K3InSi2O7 (P63/mmc)
functional: r2SCAN
mean Bader charge (K): 0.85 e
mean Bader charge (In): 2.10 e
mean Bader charge (Si): 3.31 e
mean Bader charge (O): -1.61 e

CaYMgAl (F-43m)
functional: r2SCAN
mean Bader charge (Ca): 1.25 e
mean Bader charge (Y): 1.18 e
mean Bader charge (Mg): -0.12 e
mean Bader charge (Al): -2.31 e

Ac2LaCs3O6 (C2/m, #12)
functional: r2SCAN
mean Bader charge (Cs): 0.79 e
mean Bader charge (La): 2.06 e
mean Bader charge (Ac): 2.18 e
mean Bader charge (O): -1.46 e

Hg2AgCsCl6 (C2/c, #15)
functional: r2SCAN+rVV10
mean Bader charge (Cs): 0.88 e
mean Bader charge (Ag): 0.57 e
mean Bader charge (Hg): 0.90 e
mean Bader charge (Cl): -0.54 e